Calculated properties

With r2SCAN+rVV10, we obtain for monoclinic NpSe₃ in P2₁/m, monoclinic a bare plasma frequency ωpl of 0.48 eV, an rms Fermi velocity ⟨v_F²⟩^(1/2) of 1.63 ×10⁵ m/s, a bulk resistivity × electron mean free path of 593 ×10⁻¹⁶ Ω m², a minimum plasma frequency of 0.01 eV, a maximum plasma frequency of 0.62 eV and a figure of merit ρλ along the optimal transport axis of 348 ×10⁻¹⁶ Ω m².

Calculations on Ac2BiHO in I-4m2 with DFT (r2SCAN) yield an occupation n_6p per Bi atom of 3.6, an occupied Bi 6p band centre relative to EF of -1.53 eV, an occupation n_2p per O atom of 4.7, an occupied O 2p band centre relative to EF of -4.30 eV, an occupation n_1s per H atom of 1.0 and an occupied H 1s band centre relative to EF of -4.67 eV.

Calculations on orthorhombic Ta₂VB₄ in Immm, orthorhombic with DFT (r2SCAN) yield an avg. Bader vol. (Ta) of 12.6 Å3, an avg. Bader vol. (V) of 8.6 Å3 and an avg. Bader vol. (B) of 8.7 Å3.

With DFT (r2SCAN), we obtain for cubic Y₆Zn₂₃ in Fm3̄m, cubic an avg. Bader vol. (Y) of 17.4 Å3 and an avg. Bader vol. (Zn) of 16.8 Å3.

With DFT (r2SCAN), we obtain for As(P) in skutterudite IrP₃ in Im3̄, cubic (substituted fraction x = 1/24) a calculated largest energy gap near the Fermi level of 0.309 eV and a calculated energy of the lowest unoccupied state relative to the highest occupied state of 0.309 eV.

With r2SCAN+U, we obtain for rhombohedral RbCeIn₂I₆ in R3, rhombohedral a shortest Ce–I bond length of 3.15 angstrom, a shortest In–I bond length of 3.44 angstrom and a shortest Rb–I bond length of 3.62 angstrom.

Calculations on V(Mg) in monoclinic Mg₂ZnS₃ in Cc, monoclinic (at (0, 0.08, 0) on Wyckoff site 4a, growth optimized to form this defect) with r2SCAN with HSE06 band edges (remark: further charges may be stable) yield a defect formation energy at the valence band maximum (q = +4) of 0.94 eV, a defect formation energy at the valence band maximum (q = +3) of 0.55 eV, a defect formation energy at the valence band maximum (q = +2) of 0.95 eV, a defect formation energy at the valence band maximum (q = 0) of 2.92 eV, a defect formation energy at the valence band maximum (q = -1) of 3.86 eV and a defect formation energy at the valence band maximum (q = -2) of 6.00 eV.

Calculations on triclinic C₁₄H₁₁NO in P1̄, triclinic with r2SCAN+rVV10 shifted to the HSE06 gap yield a direct optical absorption onset E_onset at 1 μm⁻¹ of 4.01 eV, a calculated optical absorption onset relative to Eg of 0.22 eV, a direct optical absorption onset E_onset at 10 μm⁻¹ of 4.11 eV, a direct absorption coefficient at 589 nm of 0.00 per μm and a theoretical maximum power conversion efficiency of a 0.5 μm thick solar cell from direct absorption of 0.1 %.

Calculations on hole transport in tetragonal MgCd₄Se₅ in I4̄, tetragonal with HSE06 with spin–orbit coupling yield a highest power factor normalised by the relaxation time at 300 K of 7.2 ×10¹⁰ W/(m K² s), a highest power factor normalised by the relaxation time at 600 K of 23 ×10¹⁰ W/(m K² s) and a highest power factor normalised by the relaxation time at 900 K of 40 ×10¹⁰ W/(m K² s).

Calculations on orthorhombic YF₃ with MACE-MPA-0 (a learned potential that was trained on PBE), at its own relaxed structure and not DFT's yield a heat of formation of -4.08 eV/atom. Experiment gives YF3 (Pnma) a formation enthalpy of -1718.8 kJ/mol (298 K).

With DFT (r2SCAN), we obtain for tetragonal Ni₄Pd₄Te in I4/mmm, tetragonal a total magnetic moment per atom of 0.36 μB per atom.

With r2SCAN+U, we obtain for triclinic GeV₂O₆ in P1̄, triclinic (remark: the magnetic order is undecided) a maximum magnetic moment on an individual atom of 0.81 μ_B, a net magnetization of 0.25 T and an energy gain of the FM state over the most stable alternative spin configuration of 0.0 meV per magnetic atom.

Calculations on Zr2In3 in P4/m with DFT (r2SCAN) yield a C11 of 156 GPa, a C12 of 57.9 GPa, a C13 of 67.8 GPa, a C33 of 145 GPa, a C44 of 73.6 GPa and a C66 of 47.2 GPa.

Calculations on monoclinic C₈H₇CuF₃N₄O₄S in Cc, monoclinic with r2SCAN+rVV10 yield a mean Bader effective charge QB of Cu of 1.21 e, a mean Bader effective charge QB of C of 0.68 e, a mean Bader effective charge QB of O of -1.34 e, a mean Bader effective charge QB of N of -1.07 e, a mean Bader effective charge QB of H of 0.22 e and a mean Bader effective charge QB of S of 3.49 e.

With r2SCAN+rVV10, we obtain for cubic AcAlO₃ in Pm3̄m, cubic a modulus of elasticity in shear of 139 GPa and a tensile modulus of 340 GPa.

Calculations on tetragonal MnNi₇As₂Te₂ in I4/mmm, tetragonal with DFT (r2SCAN) yield a magnitude of e²qQ/h at the As site of 43.1 MHz, a highest NQR transition frequency for As of 21.5 MHz, a tellurium electric field gradient (Vzz) of -1.83 ×10²¹ V/m² and an asymmetry parameter of the electric field gradient at Te of 0.00.